CrMn22B3C3 (R3m) was studied in PBE, where its unit-cell volume (hexagonal axes) equals 851.7 Å³ and its number of atoms in the cell equals 87. Within optB88-vdW, WNbS2Se2 (P-6m2) is found to have a unit cell volume (6 atoms) of 122.6 Å³ and a volume per atom of 20.43 Å³. Within PBE+D3(BJ), ScNbSe4 (P-6m2) is found to have a cell volume of 132.6 Å³ and a number of atoms in the cell of 6. Fe2HfSi (Fm-3m) was studied in r²SCAN, where its unit cell volume equals 200.6 Å³, its number of formula units Z equals 4 and its volume per atom equals 12.54 Å³. Ba2PbSrO4 (Cmmm) was studied in HSE06, where its unit cell volume equals 309.1 Å³, its number of formula units Z equals 2 and its volume per atom equals 19.32 Å³. Within PBEsol, Cs2ThI6 (Fm-3m) is found to have a volume of the unit cell of 1679 Å³ and a number of atoms in the cell of 36. Within MACE-MPA-0+D3(BJ) (machine-learned potential), Na2PtS2 (Immm) is found to have a volume of the unit cell of 188.2 Å³, a number of formula units Z of 2 and a volume per atom of 18.82 Å³. Li4CuNI2 (Immm) was studied in LDA, where its volume of the unit cell (Z = 2) equals 299.8 Å³.